## Lu3AlO6 (R-3, No. 148)
a learned potential, harmonic, on a structure that the potential relaxed and DFT didn't results
ω_upper/ω_lower of the lowest phonon gap (MLIP, 1 if none): 1.27
zero-point vibrational energy (ZPVE) from a machine-learning interatomic potential: 66.7 meV per atom
harmonic lattice entropy at 298 K from ML force field phonons: 189 J/(mol K)